DFT results

Formula	Space group	Method	Re εr at 633 nm wavelength	Dielectric loss factor ε″ at 633 nm wavelength
monoclinic Ni₈GaAs₂	C2/m	r2SCAN	-5.3	20